DFT results

Na2MgSn (P63/mmc) by PBE → conventional cell volume (Z = 2) 225.9 Å³
Ba2Sr8Mg (C2/m) by r2SCAN → conventional cell volume 1196 Å³, number of formula units Z 2, volume per atom 54.36 Å³
Ca2NH (P-3m1) by PBE → conventional cell volume 66.07 Å³, number of formula units Z 1
AuGeSe3 (C2/m) by r²SCAN+rVV10 → conventional cell volume (20 atoms) 524.6 Å³, volume per atom 26.23 Å³
Ta7Ni (Pm-3) by HSE06 → conventional cell volume (Z = 1) 138.5 Å³
RhSbSe (P213) by r2SCAN → conventional cell volume 241.2 Å³, number of atoms in the cell 12
VMoPd8 (P4/m) by r²SCAN+rVV10 → conventional cell volume 144.5 Å³, number of atoms in the cell 10
wurtzite InAs (P63mc) by SevenNet-0 (machine-learned potential) → conventional cell volume (4 atoms) 118.5 Å³
SnP (P-3m1) by PBEsol → conventional cell volume (Z = 2) 98.61 Å³
WCo3 (I4/mmm) by r2SCAN → conventional cell volume (16 atoms) 183.5 Å³
ReSSe (P63mc) by rev-vdW-DF2 → conventional cell volume 111.1 Å³, number of formula units Z 2
LaScO3 (P63/mmc) by PBEsol → conventional cell volume (10 atoms) 147.6 Å³
RbVN2 (Fd-3m) by SG4 → conventional cell volume (32 atoms) 557.8 Å³
Ca3V2O8 (C2/m) by HSE06 → conventional cell volume (26 atoms) 341.8 Å³, volume per atom 13.15 Å³
B2AsSb (P-4m2) by LAK → conventional cell volume (4 atoms) 65.59 Å³
ZnGa2S4 (R3m) by rev-vdW-DF2 → conventional cell volume (hexagonal axes) 424.0 Å³, number of formula units Z 3
Ga4N (Pm-3m) by vdW-DF-C09 → conventional cell volume 82.66 Å³, number of formula units Z 1
CoPd3Si8 (Cmmm) by PET-OMat-S (machine-learned potential) → conventional cell volume (24 atoms) 366.7 Å³, volume per atom 15.28 Å³
ZnZr3 (P-6m2) by HSE06 → conventional cell volume 87.11 Å³, number of formula units Z 1
BaV4O9 (P2/c) by r²SCAN+U → conventional cell volume 336.6 Å³, number of formula units Z 2
NaPtAlO4 (Imma) by r2SCAN → conventional cell volume 311.4 Å³, number of atoms in the cell 28, volume per atom 11.12 Å³
Na2POS2 (C2/m) by r²SCAN+rVV10 → conventional cell volume 457.4 Å³, number of formula units Z 4
Y3Sc2In3N8 (Cm) by r2SCAN → conventional cell volume 420.2 Å³, number of formula units Z 2
Sr2FeIr4Ge3 (P-4m2) by PET-OMat-S (machine-learned potential) → conventional cell volume 189.1 Å³, number of atoms in the cell 10, volume per atom 18.91 Å³
PbGe7 (P3m1) by PET-OMAD-S (machine-learned potential) → conventional cell volume 199.1 Å³, number of formula units Z 1
BaB6 (Pm-3m) by PBE → conventional cell volume 78.65 Å³, number of atoms in the cell 7
Ga35RuN36 (Cm) by r2SCAN → conventional cell volume 1644 Å³, number of atoms in the cell 144
Ti3CuAl2 (P2/m) by PBE → conventional cell volume (Z = 1) 93.44 Å³
D022 TaAl3 (I4/mmm) by r2SCAN → conventional cell volume (8 atoms) 125.1 Å³
La2Ir4GaSn3 (P-4m2) by r2SCAN → conventional cell volume (10 atoms) 212.6 Å³
ZrSiGe2 (P3m1) by PBEsol → conventional cell volume (8 atoms) 197.7 Å³
cubic Rb2SiF6 by MACE-MPA-0+D3(BJ) (machine-learned potential) → conventional cell volume 607.7 Å³, number of formula units Z 4, volume per atom 16.88 Å³